We ran PBEsol on hexagonal ordered Ni2Sn0.5Si0.5 in #187 and found that its unit-cell volume is 72.57 Å³ and its number of atoms in the cell is 6. When hexagonal KSrBi in #194 is calculated with r2SCAN, the unit-cell volume (6 atoms) is 222.9 Å³. When tetragonal Sc2AlSi2 in #127 is calculated with LDA, the unit-cell volume (Z = 2) is 165.5 Å³. When cubic antiperovskite Li3SeF is calculated with PBEsol+D3, the unit-cell volume is 59.95 Å³ and the number of atoms in the cell is 5. We ran r2SCAN on Na2PoO4 in Pbcn and found that its unit-cell volume is 394.8 Å³ and its number of atoms in the cell is 28. When monoclinic Zn2Ge2P3As in #5 is calculated with LDA, the unit-cell volume is 319.9 Å³ and the number of formula units Z is 2. When MgTeO3 in Pnma is calculated with r2SCAN+U, the unit-cell volume (Z = 4) is 242.6 Å³ and the volume per atom is 12.13 Å³. When tetragonal La4GeP2 in #122 is calculated with r2SCAN+rVV10, the unit-cell volume is 756.8 Å³ and the number of atoms in the cell is 28. We ran PBE on GaAlAs2 in Pmn21 and found that its unit-cell volume is 188.8 Å³ and its number of formula units Z is 2. We ran r2SCAN on tetragonal AgMg2GaTe4 in #82 and found that its unit-cell volume is 515.7 Å³ and its number of atoms in the cell is 16. We ran r2SCAN on tetragonal Sc5Mg2RuRh2 in #127 and found that its unit-cell volume is 400.0 Å³ and its number of atoms in the cell is 20. When tetragonal ZrRuNiSi2 in #119 is calculated with HISS, the unit-cell volume (10 atoms) is 141.6 Å³. We ran r2SCAN on hexagonal ZnTi4N3 in #194 and found that its unit-cell volume (Z = 2) is 179.4 Å³. When monoclinic LuYVMnC3 in #8 is calculated with r2SCAN, the unit-cell volume is 190.1 Å³ and the number of atoms in the cell is 14. We ran r2SCAN on hexagonal InSH in #187 and found that its unit-cell volume (Z = 1) is 43.52 Å³. We ran PBEsol on InAlP2 in P3m1 and found that its unit-cell volume is 91.03 Å³ and its number of formula units Z is 1. We ran PET-OMat-S (machine-learned potential) on rhombohedral Pt6Al in #148 and found that its unit-cell volume (hexagonal axes) is 326.4 Å³, its number of formula units Z is 3 and its volume per atom is 15.54 Å³. When tetragonal Ba2SrNa in #99 is calculated with optB88-vdW, the unit-cell volume (4 atoms) is 210.5 Å³. When hexagonal Ti3Mo3Ge2Si in #189 is calculated with HSE06, the unit-cell volume is 137.1 Å³ and the number of formula units Z is 1. We ran PBEsol on triclinic Mg6S3OSe2 in #1 and found that its unit-cell volume is 255.8 Å³ and its number of atoms in the cell is 12. We ran HISS on tetragonal C3Si2 in #141 and found that its unit-cell volume is 181.8 Å³, its number of atoms in the cell is 20 and its volume per atom is 9.089 Å³. When rhombohedral KYF4 in #166 is calculated with SevenNet-l3i5 (machine-learned potential), the unit-cell volume (hexagonal axes, 18 atoms) is 297.9 Å³. When VW in Cmmm is calculated with r2SCAN+rVV10, the unit-cell volume is 57.96 Å³ and the number of atoms in the cell is 4. We ran B1WC on tetragonal HgSc2Se4 in #111 and found that its unit-cell volume (7 atoms) is 198.3 Å³ and its volume per atom is 28.32 Å³.